Simulation summary

With r2SCAN shifted to the HSE06 gap, we obtain for Ba<sub>3</sub>O<sub>4</sub>P<sub>2</sub>Se<sub>4</sub> (P-1, no. 2) a refractive index extrapolated to infinite wavelength of 2.13, an electronic dielectric constant of 4.55, a real refractive index (589 nm) of 2.24, a Δn (long-wavelength limit) of 0.078, a birefringence value (Δn) at λ = 589 nm of 0.131 and an absorption threshold for vertical transitions at α = 1 μm⁻¹ of 2.65 eV.

With r2SCAN shifted to the HSE06 gap, we obtain for Ni<sub>3</sub>Rb<sub>2</sub>Se<sub>4</sub> (Fddd, no. 70) a refractive index extrapolated to infinite wavelength of 2.52, an electronic dielectric constant of 6.36, a real refractive index (589 nm) of 2.93, a Δn (long-wavelength limit) of 0.131, a birefringence value (Δn) at λ = 589 nm of 0.005 and an absorption threshold for vertical transitions at α = 1 μm⁻¹ of 2.27 eV.

Calculations on Ag<sub>2</sub>F<sub>8</sub>PdTl (Cmmm, no. 65) with r2SCAN shifted to the HSE06 gap yield a refractive index extrapolated to infinite wavelength of 2.16, an electronic dielectric constant of 4.67, a real refractive index (589 nm) of 2.88, a Δn (long-wavelength limit) of 0.596, a birefringence value (Δn) at λ = 589 nm of 1.788 and an absorption threshold for vertical transitions at α = 1 μm⁻¹ of 1.72 eV.

Calculations on Ba<sub>2</sub>S<sub>2</sub>Se<sub>2</sub>Zr (I4/mmm, no. 139) with r2SCAN+rVV10 shifted to the HSE06 gap yield a refractive index extrapolated to infinite wavelength of 2.63, an electronic dielectric constant of 6.93, a real refractive index (589 nm) of 3.18, a Δn (long-wavelength limit) of 0.014, a birefringence value (Δn) at λ = 589 nm of 0.028 and an absorption threshold for vertical transitions at α = 1 μm⁻¹ of 2.08 eV.

Calculations on anatase TiO2 (I41/amd) with r2SCAN shifted to the HSE06 gap yield a refractive index extrapolated to infinite wavelength of 2.30, an electronic dielectric constant of 5.28, a real refractive index (589 nm) of 2.39, a Δn (long-wavelength limit) of 0.039, a birefringence value (Δn) at λ = 589 nm of 0.054 and a V<sub>d</sub> of 19. Experimentally, it has a refractive index of 2.52 (anatase), an electronic permittivity of 6.25 (anatase, single crystal, from square of refractive index) and a size of the birefringence of 0.073 (anatase, at 589 nm, uniaxial negative).

With r2SCAN shifted to the HSE06 gap with spin–orbit coupling, we obtain for CsRb2AlBi2 (Ibam) a refractive index extrapolated to infinite wavelength of 3.17, an electronic dielectric constant of 10.1, a real refractive index (589 nm) of 3.19, a Δn (long-wavelength limit) of 0.194, a birefringence value (Δn) at λ = 589 nm of 0.606 and an absorption threshold for vertical transitions at α = 1 μm⁻¹ of 0.42 eV.

With r2SCAN shifted to the HSE06 gap, we obtain for NNd (Fm-3m, no. 225) (remark: 4f levels left out) a refractive index extrapolated to infinite wavelength of 3.75, an electronic dielectric constant of 14.0, a real refractive index (589 nm) of 2.68, an absorption threshold for vertical transitions at α = 1 μm⁻¹ of 0.71 eV, a calculated absorption onset relative to the band gap of 0.13 eV and an absorption threshold for vertical transitions at α = 10 μm⁻¹ of 0.78 eV.

With r2SCAN+rVV10 shifted to the HSE06 gap, we obtain for chalcopyrite As<sub>2</sub>SnZn a refractive index extrapolated to infinite wavelength of 3.52, an electronic dielectric constant of 12.4, a real refractive index (589 nm) of 4.35, a Δn (long-wavelength limit) of 0.028, a birefringence value (Δn) at λ = 589 nm of 0.028 and an absorption threshold for vertical transitions at α = 1 μm⁻¹ of 0.82 eV. As measured, it has an electronic permittivity of 13 (in the basal plane).